Formula  Symmetry  Case  Method  Result
SnCdAg2Te4  I-4, #82  neutral cadmium vacancy (VCd), in the cadmium-rich limit  r2SCAN+rVV10  energy of formation 1.63 eV
Sc5YS6  C2/m, #12  -  HSE06  computed E_gap 0.00 eV
AgScTe3  P21/m  -  r2SCAN+rVV10  Ag 4d PDOS per atom integrated over occupied states 9.9; occupied Ag 4d band center relative to the Fermi level -4.75 eV; Sc 3d PDOS per atom integrated over occupied states 1.8; occupied Sc 3d band center relative to the Fermi level -2.66 eV; Te 5s PDOS per atom integrated over occupied states 1.8; occupied Te 5s band center relative to the Fermi level -11.69 eV
Zn2AuPtMg2Sc2  P-4m2, #115  -  r2SCAN  reflectance at a wavelength of 450 nm 34 %; reflectance at a wavelength of 550 nm 44 %; reflectance at a wavelength of 633 nm 59 %; reflectance at a wavelength of 650 nm 63 %